Simulation summary

[r2SCAN] GaAl3O6 in R-3, No. 148: total magnetic moment per formula unit = 0.00 μB
[r2SCAN+rVV10] RbInSe2 in I-42d: net moment per formula unit = 0.00 μB
[PBEsol] Fe4PbSi3 in R3 (remark: another spin order may be lower): net moment = 4.11 μB/formula unit
[r2SCAN] Na5InO4 in Pmmn, No. 59: magnetic moment = 0.00 μB/formula unit
[r2SCAN+U] orthorhombic perovskite FeTiO3: total magnetic moment = 0.00 μB per formula unit
[r2SCAN] Ni24Pt5 in I-43m, No. 217: total spin moment per formula unit = 19.29 μB
[r2SCAN] PuPt in Cmcm, No. 63 (remark: other calculations of this phase find no net moment): total magnetic moment per formula unit = 5.32 μB
[WC] hexagonal Mn3Ge: total spin moment per formula unit = 7.22 μB
[PBEsol] TiCr2VC2 in P63/mmc, No. 194 (remark: doubtful): magnetic moment per formula unit = 0.31 μB
[PBE+U] Li2MoCo3O8 in Cc, No. 9 (remark: another spin order may be lower): magnetic moment = 0.99 μB per formula unit
[r2SCAN] Li2MgH4 in I4/mmm, No. 139: total magnetic moment = 0.00 μB/formula unit
[LDA] Pb2RuNbO6 in I4/m, No. 87 (remark: another spin order may be lower): total spin moment per formula unit = 0.88 μB
[r2SCAN] TlAg2GaSe4 in I-4: total magnetic moment = 0.00 μB per formula unit
[r2SCAN+rVV10] Ag2SnTe3 in P-3m1, No. 164: magnetic moment = 0.00 μB per formula unit
[r2SCAN+rVV10] As2O5 in C2/c: magnetic moment = 0.00 μB/formula unit
[PBE0] Lu2O3 in Amm2, No. 38: M_tot per f.u. = 0.00 μB
[PBE] CsInBr4 in I41/a: total magnetic moment per formula unit = 0.00 μB
[r2SCAN+rVV10] MgIn2Sb2 in R-3m, No. 166: net magnetic moment = 0.00 μB/formula unit
[r2SCAN+rVV10] LaPt in Cmcm, No. 63: total magnetic moment = 0.00 μB per formula unit
[r2SCANh] Sr23CePoTe7O48 in P-1, No. 2: total spin moment = 0.00 μB per formula unit
[LDA] Pd3Co2In2 in C2/m, No. 12 (remark: another spin order may be lower): total magnetic moment = 3.00 μB per formula unit
[r2SCAN] Sm2CoGa8 in P4/mmm, No. 123 (remark: 4f moments left out): magnetic moment per formula unit = 0.00 μB
[r2SCAN] Y2PtAs in Cmcm, No. 63: total magnetic moment per formula unit = 0.00 μB
[r2SCAN] BeCl2 in I-43d: M_tot per f.u. = 0.00 μB
[r2SCAN] NiBeP in F-43m, No. 216: net magnetic moment = 0.00 μB per formula unit
[PBEsol] Mg14CuCoO16 in P4/mmm, No. 123 (remark: another spin order may be lower): total magnetic moment = 2.97 μB per formula unit
[r2SCAN] Al23Ge6MoO48 in Pm, No. 6 (remark: the magnetic order is undecided): magnetic moment = 3.00 μB/formula unit
[LDA] LaFeO3 in Pm-3m, No. 221 (remark: another spin order may be lower): total spin moment = 2.55 μB/formula unit
[HSE06+D3] LaWN3 in R3c, No. 161: M_tot per f.u. = 0.00 μB
[r2SCAN] Sc2MoC3 in C2/m, No. 12: M_tot per f.u. = 0.00 μB
[r2SCAN] Al4GeC2 in P-3m1: total magnetic moment = 0.00 μB per formula unit
[r2SCAN+rVV10] Li6Mg6Ge4Se13 in I-43m, No. 217: total spin moment per formula unit = 0.00 μB